Calculated properties

Compound; Space group; Theory; Result
hexagonal Ti4GaC2O; P-6m2; HSE06 hybrid DFT; unit cell volume (8 atoms) 92.83 Å³
hexagonal ScNbSe4 (scandium niobium selenide); P-6m2; PBE+D3(BJ); "volume of the conventional unit cell 133.6 Å³; number of formula units Z 1"